Within r²SCAN, Ba6Ga2O in P21/c is found to have a volume of the unit cell (Z = 2) of 696.1 Å³ and a volume per atom of 38.67 Å³.
Co7Ni3 in #12 was studied in N12, where its volume of the unit cell (Z = 2) equals 208.6 Å³ and its volume per atom equals 10.43 Å³.
Within PBE+D3(BJ), MgSnN2 in #187 is found to have a volume of the unit cell (Z = 1) of 51.89 Å³.
VCrRh2 in #123 was studied in r²SCAN, where its volume of the unit cell equals 53.84 Å³, its number of formula units Z equals 1 and its volume per atom equals 13.46 Å³.
Within MS2, delta-Pd2Al3 is found to have a volume of the unit cell of 79.20 Å³, a number of atoms in the cell of 5 and a volume per atom of 15.84 Å³.
LiPb2O2Br in Cm was studied in r2SCAN+rVV10, where its volume of the unit cell equals 255.7 Å³ and its number of atoms in the cell equals 12.
Pt3Cd2In2 in #166 was studied in r²SCAN, where its volume of the unit cell (hexagonal axes) equals 399.6 Å³ and its number of atoms in the cell equals 21.
Within HSE06, LiBePO4 in #9 is found to have a volume of the unit cell of 279.7 Å³, a number of formula units Z of 4 and a volume per atom of 9.990 Å³.